DFT results

Compound; Symmetry; Functional; Calculated absorption threshold measured from the band-gap energy [eV]; Absorption threshold for vertical transitions at α = 10 μm⁻¹ [eV]; Coefficient of direct absorption for 589 nm light [per μm]; Ideal solar cell efficiency for a 0.5 μm thick absorber with direct absorption only [%]
Mg4Te3S; Pmm2; r2SCAN+rVV10 shifted to the HSE06 gap; 0.44; 4.35; 0.00; 4.1
MnTaMoO6; P42nm, tetragonal; r2SCAN+U shifted to the HSE06 gap; 0.12; 2.13; 6.9; 22.6
Bi4(P2S6)3; P21/c, monoclinic; r2SCAN shifted to the HSE06 gap+SOC; 0.14; 2.55; 0.40; 18.2
Ba3ZrS5; I4/mcm, tetragonal; r2SCAN+rVV10 shifted to the HSE06 gap; 0.52; 3.26; 0.00; 6.2
KSr2AcTe4; P2/m, monoclinic; r2SCAN+rVV10 shifted to the HSE06 gap; 0.97; 2.96; 0.040; 5.6
Ag6Si2O7 (silver pyrosilicate); P21, monoclinic; r2SCAN shifted to the HSE06 gap; 0.83; 3.39; 0.41; 11.1
RuSbAs; Pmn21, orthorhombic; r2SCAN shifted to the HSE06 gap; 0.44; 1.43; 22; 17.4
Ba5(AsO4)3S; P21/m; r2SCAN shifted to the HSE06 gap; 0.25; 6.49; 0.57; 14.7
Na3NiGa2O6; C2/m, monoclinic; r2SCAN+U shifted to the HSE06 gap; 0.06; 3.32; 0.00; 5.3
TaNbRu2Sb2; Pm; r2SCAN shifted to the HSE06 gap; 1.16; 2.41; 0.36; 8.8
Tl2PdBr2Cl2; Cmmm; r2SCAN+rVV10 shifted to the HSE06 gap; 1.66; 3.89; 0.00; 3.3
Ti2Pt2InBi; I-42d, tetragonal; r2SCAN shifted to the HSE06 gap; 0.31; 1.75; 73; 24.4